Simulation summary

PBEsol+DMFT predicts that CaTi2Ir2 (space group I4/mmm) (at 2.5 GPa) has an electronic specific heat coefficient of 10.900 mJ/(mol K²).
PBEsol+DMFT gives PtPd3Cu3 (space group No. 148) an electronic specific heat coefficient of 11.802 mJ/(mol K²).
PBEsol+DMFT gives HfMoZrCN2 (space group No. 63) (under 8 GPa) an electronic specific heat coefficient of 10.674 mJ/(mol K²).
PBEsol+DMFT gives VRe (space group P21/m) (+4.5% shear strain between [010] and [100]) an electronic specific heat coefficient of 3.080 mJ/(mol K²).
PBEsol+DMFT gives FeTi2Si2 (space group No. 127) an electronic specific heat coefficient of 18.675 mJ/(mol K²).
When unstrained NbS2 (2H, P63/mmc) is measured, the Sommerfeld coefficient is 18 mJ/(mol K²) (approximate value). PBEsol+DMFT gives 3R-NbS2 (uniaxially strained by +1% along [11-20]) an electronic specific heat coefficient of 7.587 mJ/(mol K²).
In experiments on Rh (fcc, Fm-3m) at ambient pressure, the Sommerfeld coefficient is 4.9 mJ/(mol K²). PBEsol+DMFT gives hexagonal close-packed Rh (under 12 GPa) an electronic specific heat coefficient of 4.338 mJ/(mol K²).
PBEsol+DMFT predicts that ordered TiSb0.5P0.5 (space group No. 194) (constrained to the Zr2SbP lattice) has an electronic specific heat coefficient of 2.828 mJ/(mol K²).
PBEsol+DMFT gives Sr2RuGa (space group No. 160) an electronic specific heat coefficient of 10.756 mJ/(mol K²).
PBEsol+DMFT gives WC-type MoN (shear strain of +1.5% between the [1-100] and [11-20] directions) an electronic specific heat coefficient of 3.014 mJ/(mol K²).
PBEsol+DMFT predicts that ZrV2N (space group No. 129) has an electronic specific heat coefficient of 10.164 mJ/(mol K²).
PBEsol+DMFT gives TiPdZn2 (space group No. 216) an electronic specific heat coefficient of 5.656 mJ/(mol K²).
PBEsol+DMFT gives La2RuGaSb (space group P4/mmm) an electronic specific heat coefficient of 4.905 mJ/(mol K²).
PBEsol+DMFT gives HfVO4 (space group No. 109) an electronic specific heat coefficient of 57.306 mJ/(mol K²).
PBEsol+DMFT predicts that HfTaNbC3 (space group No. 164) has an electronic specific heat coefficient of 4.146 mJ/(mol K²).
PBEsol+DMFT gives Co4Ag3Al (space group No. 8) an electronic specific heat coefficient of 80.40 mJ/(mol K²).
PBEsol+DMFT gives infinite-layer CaCuO2 an electronic specific heat coefficient of 3.816 mJ/(mol K²).
PBEsol+DMFT gives the (110) surface of TaRhCuGa (space group F-43m) (4.3 Å film) an electronic specific heat coefficient of 8.588 mJ/(mol K²).
PBEsol+DMFT gives PdPtAgGa (space group No. 139) an electronic specific heat coefficient of 2.764 mJ/(mol K²).
PBEsol+DMFT gives VP4 (space group No. 15) (-0.8% (100) biaxial strain) an electronic specific heat coefficient of 8.310 mJ/(mol K²).
PBEsol+DMFT predicts that TaRh2Al (space group No. 123) has an electronic specific heat coefficient of 4.828 mJ/(mol K²).
PBEsol+DMFT predicts that NiAuSn4 (space group No. 123) has an electronic specific heat coefficient of 6.150 mJ/(mol K²).
PBEsol+DMFT gives BaLaCuO4 (space group I4mm) (+1% biaxial strain in the (001) plane) an electronic specific heat coefficient of 5.369 mJ/(mol K²).
PBEsol+DMFT predicts that Mg4TiAg (space group No. 123) (constrained to the Mg4ScAg lattice) has an electronic specific heat coefficient of 17.226 mJ/(mol K²).